Calculated properties

We ran Boltzmann equation in r2SCAN+U on V3Si2O8 in Pc and found that its wave-like tunneling fraction of the lattice thermal conductivity at 300 K from the Boltzmann transport equation with r2SCAN+U is 3.00 % and its mean relative phonon linewidth at 300 K (BTE, r2SCAN+U) is 1.00 %.